First-principles data

tetragonal ThPd5Au2 (I4/mmm) by DFT-r2SCAN => unit cell volume (16 atoms) 277.0 Å³